{"compound": "ST12 germanium", "system": "valence-band holes", "method": "r2SCAN+SOC", "remark": "The undoped crystal's own electrons and holes change the coefficient by 10 μV/K or more up to 10¹⁸ per cm³ at 600 K and up to 10¹⁹ at 900 K, and the second set's often at heavier doping and lower temperature too. Those values hang on the gap, and on giving electrons and holes the same relaxation time. r2SCAN usually makes a gap too narrow. HSE06 gives these bands a gap of 0.93 eV", "Seebeck coefficient at 600 K (doping 1e+18 per cm³) [μV/K]": 625, "Seebeck coefficient at 600 K (doping 1e+19 per cm³) [μV/K]": 439, "Seebeck coefficient at 600 K (doping 1e+20 per cm³) [μV/K]": 248, "Seebeck coefficient at 600 K (doping 1e+21 per cm³) [μV/K]": 96}
{"compound": "GaCaN", "space_group": "P4/nmm", "system": "conduction electrons", "method": "r2SCAN+SOC", "remark": "The undoped crystal's own electrons and holes change the coefficient by 10 μV/K or more up to 10²¹ per cm³ at 300 K, up to 10²¹ at 600 K and up to 10²¹ at 900 K, and the second set's often at heavier doping and lower temperature too. Those values hang on the overlap, and on giving electrons and holes the same relaxation time. r2SCAN can close a real gap. HSE06 gives these bands no gap", "Seebeck coefficient at 900 K (doping 1e+18 per cm³) [μV/K]": -17, "Seebeck coefficient at 900 K (doping 1e+19 per cm³) [μV/K]": -17, "Seebeck coefficient at 900 K (doping 1e+20 per cm³) [μV/K]": -16, "Seebeck coefficient at 900 K (doping 1e+21 per cm³) [μV/K]": -15}
{"compound": "CoSeO4·H2O", "space_group": "C2/c", "method": "DFT-HSE06", "sizes of the largest moments within atomic spheres (Co) [μB]": 2.63}
{"compound": "VGa2KO6", "space_group": "C2/c", "method": "DFT-r2SCAN", "hole mass (at 15° from the normal to the ab plane) [m_e]": 11, "hole mass (at 15° from a) [m_e]": 18}
{"compound": "ZnMg2Ca2", "space_group": "Cmc2_1", "method": "DFT-r2SCAN", "field gradient Vzz (Zn) [×10²¹ V/m²]": 3.08, "field gradient's asymmetry (Zn)": 0.92, "quadrupole coupling size (Zn) [MHz]": 9.09, "highest NQR line (Zn) [MHz]": 2.44}
{"compound": "VTiCa2N4", "space_group": "R-3m", "system": "double counting: fixed, bands: pbesol, kelvin: 600", "method": "PBEsol+DMFT at 600 K with a fixed double counting", "magnetic ions' share of the states at the poorer edge of the gap by DMFT, taken as 0 if there is no gap or a wide band sets it [%]": 0.00}
{"compound": "La3AgSiS7", "space_group": "P63", "system": "(10-11) surface, ending in S over half a plane of S, Ag, La (out of LaS) and La2S2, from the bulk band edges", "method": "DFT-HSE06", "surface electron affinity [eV]": 3.36}
{"compound": "ZnPdLaCa", "space_group": "Amm2", "method": "DFT-r2SCAN", "elastic constant (C11) [GPa]": 64.9, "elastic constant (C12) [GPa]": 41.1, "elastic constant (C13) [GPa]": 49.2, "elastic constant (C22) [GPa]": 62.2, "elastic constant (C23) [GPa]": 39.6, "elastic constant (C33) [GPa]": 53.3}
{"compound": "platinum(II) sulfide (PtS)", "space_group": "P4_2/m", "method": "r2SCAN+SOC", "remark": "The undoped crystal's own electrons and holes change the coefficient by 10 μV/K or more up to 10¹⁹ per cm³ at 600 K and up to 10²⁰ at 900 K, and the second set's often at heavier doping and lower temperature too. Those values, of which some even have their sign reversed, hang on the gap, and on giving electrons and holes the same relaxation time. r2SCAN usually makes a gap too narrow. HSE06 gives these bands a gap of 1.19 eV", "undoped conductivity over relaxation time (a, 300 K) [×10¹⁸ per Ω m s]": 0.0014, "undoped conductivity over relaxation time (a, 600 K) [×10¹⁸ per Ω m s]": 0.22, "undoped conductivity over relaxation time (a, 900 K) [×10¹⁸ per Ω m s]": 1.4, "undoped conductivity over relaxation time (c, 300 K) [×10¹⁸ per Ω m s]": 0.00060, "undoped conductivity over relaxation time (c, 600 K) [×10¹⁸ per Ω m s]": 0.12, "undoped conductivity over relaxation time (c, 900 K) [×10¹⁸ per Ω m s]": 0.88}
{"compound": "MoV3S8", "space_group": "Cm", "method": "r2SCAN+rVV10", "remark": "without LO-TO splitting", "top optical phonon [cm-1]": 442}
{"compound": "Rh2LaSi", "space_group": "Cmcm", "method": "DFT-r2SCAN", "electrons per atom (filled shells, La 5d)": 2.0, "band centre from the Fermi level (filled shells, La 5d) [eV]": -2.60, "electrons per atom (filled shells, La 4f)": 0.2, "band centre from the Fermi level (filled shells, La 4f) [eV]": -1.89, "electrons per atom (filled shells, Rh 4d)": 8.4, "band centre from the Fermi level (filled shells, Rh 4d) [eV]": -2.68}
{"compound": "RhMgCa4", "space_group": "C2/c", "method": "DFT-r2SCAN", "remark": "elastically unstable", "elastic constant (C11) [GPa]": 47.0, "elastic constant (C12) [GPa]": 13.6, "elastic constant (C13) [GPa]": 15.3, "elastic constant (C22) [GPa]": 44.4, "elastic constant (C23) [GPa]": 13.6, "elastic constant (C33) [GPa]": 46.7}